Computed values

crystal; symmetry; method; result
GaAl4As2P3; I-4m2; DFT (r2SCAN); "mass density 3.265 g/cm³; average nearest-neighbor distance 2.398 Å; lattice constant a 3.929 Å; unit-cell edge length c 27.69 Å; mean distance between the phosphorus site and the 4 closest atoms 2.382 Å"
NiMnO2(OH); Cmc21; DFT (r2SCAN); "mass density 4.94 g/cm³; formation energy ΔEcp relative to the most competing phases -9 meV per atom; cohesive energy of the solid 4.66 eV/atom"